α-PbO2-type TiO₂, mobile holes (h⁺) / r2SCAN + spin-orbit coupling / Seebeck coefficient at 900 K (doping 1e+18 per cm³): 844 μV/K / Seebeck coefficient at 900 K (doping 1e+19 per cm³): 646 μV/K / Seebeck coefficient at 900 K (doping 1e+20 per cm³): 449 μV/K / Seebeck coefficient at 900 K (doping 1e+21 per cm³): 259 μV/K
CuSrP (P6₃/mmc), mobile holes (h⁺) / r2SCAN + spin-orbit coupling (remark: The undoped crystal's own electrons and holes change the coefficient by 10 μV/K or more up to 10²⁰ per cm³ at 300 K, up to 10²⁰ at 600 K and up to 10²⁰ at 900 K, and the second set's often at heavier doping and lower temperature too. Those values hang on the overlap, and on giving electrons and holes the same relaxation time. r2SCAN can close a real gap. HSE06 gives these bands a gap of 0.35 eV) / Seebeck coefficient at 900 K (doping 1e+18 per cm³): 17 μV/K / Seebeck coefficient at 900 K (doping 1e+19 per cm³): 20 μV/K / Seebeck coefficient at 900 K (doping 1e+20 per cm³): 47 μV/K / Seebeck coefficient at 900 K (doping 1e+21 per cm³): 68 μV/K